compound & space group & method & result \\
\hline
LaSiAs$_{3}$ & #61 & r2SCAN & average QTAIM atomic volume of La 21.7 Å³; average QTAIM atomic volume of Si 12.5 Å³; average QTAIM atomic volume of As 28.3 Å³ \\
Ti3Nb3Ge2 & R32 & r2SCAN & net spin moment 0.16 Bohr magnetons per atom \\
CeSc3(BO3)4 & R32 & r2SCAN+U & shear modulus μ 50.5 GPa; E 137 GPa; Poisson's ratio (μ) 0.36; D$_{calc}$ 3.82 g/cm³; bulk modulus 154 GPa; A$_{U}$ 2.5 \\
Ni$_{2}$Ca$_{2}$Ge & #43 & r2SCAN & main component V$_{zz}$ of the EFG tensor at Ca 3.11 ×10²¹ V/m²; η$_{Q}$(Ca) 0.92; absolute value of eQV_zz/h at the calcium nucleus 3.06 MHz; highest-frequency Ca NQR line 0.597 MHz; main component V$_{zz}$ of the EFG tensor at Ni 3.42 ×10²¹ V/m²; η$_{Q}$(Ni) 0.64 \\
BaTeS$_{2}$ & #44 & r2SCAN+rVV10 shifted to the HSE06 gap & calculated absorption onset energy minus bandgap 0.44 eV; energy at which direct absorption first reaches 10 per micrometre 3.11 eV; direct contribution to the absorption coefficient at 589 nm 0.70 per μm; maximum theoretical PV efficiency for a 0.5-micrometer-thick absorber (direct absorption only) 15.8 % \\
Mg5Au2Ga & Pbam & r2SCAN & CIELAB lightness L* 91; CIELAB a* -1; b* value 1; chroma in the CIE L*a*b* colour space 1 \\
Pd$_{2}$MgSi & #63 & r2SCAN & average QTAIM atomic volume of Mg 5.7 Å³; average QTAIM atomic volume of Pd 21.1 Å³; average QTAIM atomic volume of Si 13.3 Å³ \\
Ga$_{2}$Ti$_{5}$Ge & #140 & r2SCAN & Ge 4s PDOS per atom integrated over occupied states 1.4; occupied Ge 4s band centre relative to E$_{F}$ -9.16 eV; Ge 4p PDOS per atom integrated over occupied states 3.3; occupied Ge 4p band centre relative to E$_{F}$ -3.03 eV \\